[DFT-r2SCAN] LaMnCoC2 (I-4m2): density ρ = 7.32 g/cm3
[r2SCAN+rVV10] amorphous As18Ge17Sb9Se56 (remark: a learned potential made the glass): density ρ = 4.559 g/cm3, Young's modulus of elasticity = 18.370 GPa, average coordination number = 2.627, bond length averaged over all bonds = 2.460 angstrom, formation energy relative to the pure elements = -0.128 eV per atom
[r2SCAN+rVV10] amorphous Ge14S34Sb52 (remark: a learned potential made the glass): density ρ = 4.847 g/cm3, Young's modulus of elasticity = 29.312 GPa, average coordination number = 2.897, bond length averaged over all bonds = 2.627 angstrom, formation energy relative to the pure elements = -0.056 eV per atom
[DFT-r2SCAN] L12 Ni3Ge: density ρ = 9.37 g/cm3, signed distance to the hull of all other phases (positive above) = -37 meV/atom, cohesive energy = 4.70 eV per atom, DOS(E_F) = 0.53 per eV per atom